Formula; Space group; Method; Result
rutile-type tungsten dioxide; -; HISS; "volume of the unit cell (6 atoms) 64.56 Å³; volume per atom 10.76 Å³"
monoclinic Li10PbSi2O10; No. 12; r²SCAN; "volume of the unit cell 906.2 Å³; number of atoms in the cell 92"
tetragonal CdY2Ag; No. 123; HSE; volume of the unit cell (4 atoms) 101.2 Å³
Sr2BiTaO6; R-3; GGA-PBEsol; "volume of the unit cell (hexagonal axes, 30 atoms) 438.6 Å³; volume per atom 14.62 Å³"
Ge8SnSi; Cm; GFN1-xTB (tight binding); "volume of the unit cell 494.1 Å³; number of formula units Z 2; volume per atom 24.70 Å³"
rhombohedral ScCuTe2; No. 166; MACE-MPA-0 (machine-learned potential); "volume of the unit cell (hexagonal axes, 12 atoms) 294.1 Å³; volume per atom 24.51 Å³"
HfCo2PtSi4; Pm; GGA-PBE; "volume of the unit cell 111.3 Å³; number of atoms in the cell 8; volume per atom 13.92 Å³"
monoclinic PtMoTe4; No. 10; r2SCAN+rVV10; "volume of the unit cell 156.3 Å³; number of formula units Z 1"